crystal  symmetry  functional  magnetic moment [μB/formula unit]
Sn3O4  P21/c  r2SCAN+rVV10  0.00